DFT results

rhombohedral Au2Pd7La3 (R-3m, rhombohedral) by r²SCAN → energy above the convex hull 47 meV per atom, cohesive energy Ec 4.72 eV atom⁻¹, DOS at the Fermi level 0.49 per eV per atom, unrenormalized Sommerfeld coefficient γ0 13.9 mJ/(mol K²), ρ 10.92 g/cc, energy of formation including the spin-orbit interaction -0.773 eV atom⁻¹
GaAl2N2Sb (P21) by r²SCAN → lowest optical phonon frequency at Γ (imaginary shown as negative) 108.5 1/cm, mean linear thermal expansivity at 300 K 4.516 ppm/K, Grüneisen coefficient at a temperature of 300 K 0.801, isobaric heat capacity at 300 K 117.00 J/(mol K), entropy at 298.15 K 120.66 J/(mol K)
Ti3Co2Cu (P-3m1) by PBEsol+DMFT → Sommerfeld coefficient γ 27.354 mJ/(mol K²)
V4GeSiC2 (P-6m2) by r²SCAN → energy above the convex hull 32 meV per atom, cohesive energy Ec 5.87 eV atom⁻¹, DOS at the Fermi level 0.57 per eV per atom, unrenormalized Sommerfeld coefficient γ0 10.80 mJ/(mol K²), ρ 5.95 g/cc
chalcopyrite MgSiAs2 (I-42d) by r²SCAN, quasi-harmonic to first order, at constant pressure, with the electrons' part, if any → CP (r²SCAN, T = 300 K) 88.8 J/(mol K)
monoclinic CeLa2Cs2S6 (C2/m, monoclinic) by r²SCAN+rVV10 → S_vib(50 K) 67 J/(mol K), S_vib(100 K) 165 J/(mol K), S_vib(200 K) 317 J/(mol K), S_vib(298 K) 418 J/(mol K), S_vib(600 K) 604 J/(mol K), S_vib(1000 K) 742 J/(mol K)
orthorhombic ordered PtPdNiAl0.5Ga0.5 (Pmmm, orthorhombic), superlattice, 1/1 stacking by PBEsol+DMFT → Sommerfeld coefficient γ 20.576 mJ/(mol K²)
orthorhombic In9Mo2Nb (Fmmm, orthorhombic) by PBEsol+DMFT → Sommerfeld coefficient γ 48.30 mJ/(mol K²)
tetragonal ordered ZnSn0.5Si0.5As2 (I-4, tetragonal) by r²SCAN → S_vib(50 K) 15.6 J/(mol K), S_vib(100 K) 45.2 J/(mol K), S_vib(200 K) 95.6 J/(mol K), S_vib(298 K) 131.2 J/(mol K), S_vib(600 K) 198.0 J/(mol K), S_vib(1000 K) 248.4 J/(mol K)
1:2 ordered perovskite Ta2ZnBa3O9 by r²SCAN → constant-volume heat capacity at 50 K 68 J/(mol K), constant-volume heat capacity at 100 K 159 J/(mol K), constant-volume heat capacity at 200 K 260 J/(mol K), constant-volume heat capacity at 298 K 306 J/(mol K), constant-volume heat capacity at 600 K 354 J/(mol K), constant-volume heat capacity at 1000 K 366 J/(mol K)
C-H-B glass (45 at.% H and 10 at.% B, balance C, 2.194 g/cm3) by r²SCAN+rVV10 (remark: a learned potential made the glass; the glass is under strong stress) → vibrational entropy S_vib at 300 K 0.490 k_B per atom, zero-point vibrational energy 234 meV per atom
Co5Si (P2/m) by PBEsol+DMFT → Sommerfeld coefficient γ 55.164 mJ/(mol K²)
hexagonal Fe3Ti3AsP2 (P-62m, hexagonal) by PBEsol+DMFT → Sommerfeld coefficient γ 27.918 mJ/(mol K²)
orthorhombic CrB4 (Immm, orthorhombic) by PBEsol+DMFT → Sommerfeld coefficient γ 1.300 mJ/(mol K²)
tetragonal Ni6TiGe (P4/mmm, tetragonal) by r²SCAN → energy above the convex hull 2 meV per atom, cohesive energy Ec 4.91 eV atom⁻¹, DOS at the Fermi level 0.33 per eV per atom, unrenormalized Sommerfeld coefficient γ0 6.16 mJ/(mol K²), ρ 8.76 g/cc
Cs2NiMnS4 (Fddd) by r²SCAN+rVV10 → energy above the convex hull 44 meV per atom, cohesive energy Ec 3.80 eV atom⁻¹, DOS at the Fermi level 0.34 per eV per atom, unrenormalized Sommerfeld coefficient γ0 6.40 mJ/(mol K²), ρ 3.75 g/cc
monoclinic Ga2In2Sr3 (C2/m, monoclinic) by r²SCAN → energy above the convex hull 18 meV per atom, cohesive energy Ec 2.83 eV atom⁻¹, DOS at the Fermi level 0.36 per eV per atom, unrenormalized Sommerfeld coefficient γ0 5.95 mJ/(mol K²), ρ 4.82 g/cc
tetragonal AgPt6Mn (P4/mmm, tetragonal) by r²SCAN → energy above the convex hull 27 meV per atom, cohesive energy Ec 5.28 eV atom⁻¹, DOS at the Fermi level 0.81 per eV per atom, unrenormalized Sommerfeld coefficient γ0 15.28 mJ/(mol K²), ρ 18.1 g/cc, energy of formation including the spin-orbit interaction -0.238 eV atom⁻¹
tetragonal Ba2HBr2F (P-4m2, tetragonal) by r²SCAN+rVV10 → S_vib(50 K) 33.0 J/(mol K), S_vib(100 K) 88.2 J/(mol K), S_vib(200 K) 163.2 J/(mol K), S_vib(298 K) 212.4 J/(mol K), S_vib(600 K) 307.2 J/(mol K), S_vib(1000 K) 381.0 J/(mol K)
cubic TcLuBa2O6 (Fm-3m, cubic) by r²SCAN → energy above the convex hull 0.0 meV per atom, cohesive energy Ec 6.08 eV atom⁻¹, DOS at the Fermi level 0.49 per eV per atom, unrenormalized Sommerfeld coefficient γ0 11.5 mJ/(mol K²), ρ 7.48 g/cc
tetragonal Ga4PtBa4 (P4_2/nmc, tetragonal) by r²SCAN → energy above the convex hull 68 meV per atom, cohesive energy Ec 3.36 eV atom⁻¹, DOS at the Fermi level 0.24 per eV per atom, unrenormalized Sommerfeld coefficient γ0 5.04 mJ/(mol K²), ρ 5.80 g/cc, energy of formation including the spin-orbit interaction -0.556 eV atom⁻¹
Y2GaBi (Cmcm) by r²SCAN+rVV10 → energy above the convex hull 62 meV per atom, cohesive energy Ec 4.46 eV atom⁻¹, DOS at the Fermi level 0.35 per eV per atom, unrenormalized Sommerfeld coefficient γ0 3.24 mJ/(mol K²), ρ 6.87 g/cc, energy of formation including the spin-orbit interaction -0.890 eV atom⁻¹
V2P (I4/mcm) by PBEsol+DMFT → Sommerfeld coefficient γ 9.582 mJ/(mol K²)
hexagonal V3Se4 (P6_3/m, hexagonal) by PBEsol+DMFT → Sommerfeld coefficient γ 32.606 mJ/(mol K²)
tetragonal PdO (P4_2/mmc, tetragonal) by PBEsol+DMFT → Sommerfeld coefficient γ 1.052 mJ/(mol K²)
Ag3Sn with gold occupying 4 out of 18 silver sites by r²SCAN → volume change on formation from the elements -5.27 %, ΔHf -0.0412 eV/atom, energy with respect to the most stable combination of other phases 0.034 eV/atom
trigonal ordered CdSe0.5Te0.5 (P3m1, trigonal) by PET-OMAD-S (machine-learned potential) → entropy at 298.15 K 91.58 J/(mol K)
monoclinic V2TaN (C2/m, monoclinic), (001) slab, 5.6-Å-thick slab by PBEsol+DMFT → Sommerfeld coefficient γ 29.528 mJ/(mol K²)
Ti4GeSi7 (I212121) by r²SCAN → S_vib(50 K) 6 J/(mol K), S_vib(100 K) 47 J/(mol K), S_vib(200 K) 163 J/(mol K), S_vib(298 K) 259 J/(mol K), S_vib(600 K) 454 J/(mol K), S_vib(1000 K) 602 J/(mol K)
tetragonal SnNb2Ta (P4_2/mmc, tetragonal) by r²SCAN → energy above the convex hull 0.0 meV per atom, cohesive energy Ec 6.20 eV atom⁻¹, DOS at the Fermi level 1.07 per eV per atom, unrenormalized Sommerfeld coefficient γ0 10.12 mJ/(mol K²), ρ 10.83 g/cc, energy of formation including the spin-orbit interaction -0.186 eV atom⁻¹
Zn0.65In0.14Ge0.13Si0.08O1.28 glass by r²SCAN+rVV10 (remark: a learned potential made the glass) → vibrational entropy S_vib at 300 K 2.61 k_B per atom, zero-point vibrational energy 66.1 meV per atom
antiperovskite SnNd3N (Pm-3m, cubic) by r²SCAN+rVV10 (remark: 4f levels left out) → energy above the convex hull 0.0 meV per atom, DOS at the Fermi level 0.57 per eV per atom, unrenormalized Sommerfeld coefficient γ0 6.70 mJ/(mol K²), ρ 7.59 g/cc, energy of formation including the spin-orbit interaction -1.145 eV atom⁻¹